First-principles data

formula & symmetry & functional & result \\
\hline
V₂Fe & No. 164 & PBEsol & cell volume V 70.21 Å³; number of atoms in the cell 6 \\
YSO & No. 8 & HSE06 & cell volume V 220.1 Å³; number of atoms in the cell 12 \\
NbPtCu2 & P4/mmm & HSE06 & cell volume V (Z = 1) 58.30 Å³ \\
NbPtS₂Se₂ & No. 12 & rVV10 & cell volume V (Z = 2) 264.8 Å³ \\
CaC2-type strontium carbide & - & vdW-DF3-opt2 & cell volume V (Z = 2) 111.6 Å³ \\
Cu₄Mg₂SiGeSe₇S & No. 6 & HSE06 & cell volume V (16 atoms) 352.8 Å³ \\
Ba₅In & No. 12 & r2SCAN+rVV10 & cell volume V (Z = 2) 661.3 Å³ \\
ZrCo₇ & No. 187 & EAM (force field) & cell volume V 97.59 Å³; number of atoms in the cell 8 \\